According to HSE06, Nb₃WSe₈ (space group No. 8) has a size of the largest magnetic moment inside any niobium atomic sphere of 0.56 Bohr magnetons and a size of the largest magnetic moment inside any tungsten atomic sphere of 0.24 Bohr magnetons.
At the HSE06 level, Cu₂NiSiO₅ (space group No. 12) shows a size of the largest magnetic moment inside any nickel atomic sphere of 1.72 Bohr magnetons, a size of the largest magnetic moment inside any copper atomic sphere of 0.74 Bohr magnetons and a size of the largest magnetic moment inside any oxygen atomic sphere of 0.13 Bohr magnetons.
At the HSE06 level, Fe3B7O13I (space group R3c) shows a size of the largest magnetic moment inside any iron atomic sphere of 3.41 Bohr magnetons.
At the HSE06 level, C₄H₈CuN₄O₈ (space group No. 15) shows a size of the largest magnetic moment inside any copper atomic sphere of 0.77 Bohr magnetons.
According to HSE06, YHfIrO₆ (space group No. 163) has a size of the largest magnetic moment inside any iridium atomic sphere of 0.91 Bohr magnetons and a size of the largest magnetic moment inside any oxygen atomic sphere of 0.17 Bohr magnetons.
At the HSE06 level, Eu₂NiMnO₆ (space group No. 14) shows a size of the largest magnetic moment inside any europium atomic sphere of 5.91 Bohr magnetons, a size of the largest magnetic moment inside any manganese atomic sphere of 2.71 Bohr magnetons and a size of the largest magnetic moment inside any nickel atomic sphere of 1.67 Bohr magnetons.
According to HSE06, NaCu₂F₈ (space group No. 12) has a size of the largest magnetic moment inside any copper atomic sphere of 0.27 Bohr magnetons and a size of the largest magnetic moment inside any fluorine atomic sphere of 0.19 Bohr magnetons.
According to HSE06, Rb₃Pb₂MnF₉ (space group No. 164) has a size of the largest magnetic moment inside any manganese atomic sphere of 4.25 Bohr magnetons.
At the HSE06 level, Ag₃Sb₂F₁₈ (space group No. 14) shows a size of the largest magnetic moment inside any silver atomic sphere of 0.63 Bohr magnetons.
According to HSE06, Sr2FeO3Br (space group P4/nmm) has a size of the largest magnetic moment inside any iron atomic sphere of 3.81 Bohr magnetons and a size of the largest magnetic moment inside any oxygen atomic sphere of 0.20 Bohr magnetons.
At the HSE06 level, LiWP₂O₇ (space group No. 4) shows a size of the largest magnetic moment inside any tungsten atomic sphere of 1.50 Bohr magnetons.
According to HSE06, Sc₁₂Ir₃Br₁₆ (space group No. 2) has a size of the largest magnetic moment inside any scandium atomic sphere of 0.15 Bohr magnetons.
At the HSE06 level, Cs₃NaIrO₆ (space group No. 167) shows a size of the largest magnetic moment inside any iridium atomic sphere of 0.39 Bohr magnetons.
According to HSE06, Tl2CrCl6 (space group Fm-3m) has a size of the largest magnetic moment inside any chromium atomic sphere of 2.59 Bohr magnetons and a size of the largest magnetic moment inside any thallium atomic sphere of 0.14 Bohr magnetons.
According to HSE06, Sm₃IrO₇ (space group No. 6) (remark: 4f moments left out) has a size of the largest magnetic moment inside any iridium atomic sphere of 0.88 Bohr magnetons and a size of the largest magnetic moment inside any oxygen atomic sphere of 0.22 Bohr magnetons.
At the HSE06 level, C4H10Cl4NbS2 (space group P21) shows a size of the largest magnetic moment inside any niobium atomic sphere of 0.58 Bohr magnetons.